{"compound": "Zr4V4SiGe3", "space_group": "Pm", "method": "PET-OMAD-S (machine-learned potential)", "cell volume [Å³]": 195.5, "number of formula units Z": 1}
{"compound": "rubidium metaborate (RbBO2)", "space_group": "R-3c, no. 167", "method": "r²SCAN", "cell volume (hexagonal axes, 72 atoms) [Å³]": 1161, "volume per atom [Å³]": 16.12}
{"compound": "Zr4IrGa", "space_group": "I422, no. 97", "method": "HSE", "cell volume [Å³]": 239.3, "number of formula units Z": 2}
{"compound": "BaO", "space_group": "F-43m", "method": "HSE", "cell volume [Å³]": 206.7, "number of formula units Z": 4}
{"compound": "BaCuSnSb", "space_group": "Cmcm, no. 63", "method": "r²SCAN", "cell volume (16 atoms) [Å³]": 440.7, "volume per atom [Å³]": 27.54}
{"compound": "La3BiS3", "space_group": "C2/m", "method": "SevenNet-l3i5+D3(BJ) (machine-learned potential)", "cell volume (28 atoms) [Å³]": 921.6}
{"compound": "Mg6SnS4Te3", "space_group": "Immm, no. 71", "method": "GGA-PBEsol", "cell volume (Z = 2) [Å³]": 617.8}
{"compound": "ordered NaSe0.5S0.5", "space_group": "P63mc, no. 186", "method": "HSE", "cell volume [Å³]": 190.8, "number of atoms in the cell": 8}